First-principles data

With r²SCAN, we obtain for La5InSe4 (I4/m, No. 87) an average DOS within approximately ±0.2 eV of the Fermi level of 0.451 states/eV per atom.

With r²SCAN, we obtain for lanthanum nickel borocarbide(112) (I4/mmm, No. 139) (treated as non-magnetic) a work function φ of 3.43 eV.

Calculations on Sc2MnIr3Si4 (P-4m2, No. 115) with r²SCAN yield a zz component of the Sc electric-field-gradient tensor in its principal axis system of 1.97 ×10²¹ V/m², a Sc quadrupolar asymmetry parameter η_Q of 0.10, a Sc quadrupolar coupling constant C_Q (absolute value) of 10.5 MHz, a highest nuclear quadrupole resonance frequency of scandium of 2.24 MHz and a Mn quadrupolar asymmetry parameter η_Q of 0.23.

Calculations on Ba6Sr8Ir (R-3, No. 148) with r²SCAN yield a magnetization M of 0.04 μB per atom.